hybrid DFT (HSE06) gives a Ni interstitial defect (Niᵢ) in glassy Si₀.₃₆₃₆N₀.₁₈₁₈O₀.₄₅₄₅ (remark: this method failed its lab check in oxides; a learned potential made the glass; HSE06 spreads holes too much in silica) a standard deviation of the (+2/+1) charge transition level above the VBM across sites of 0.36 eV and a standard deviation of the (+1/0) charge transition level above the VBM across sites of 0.42 eV.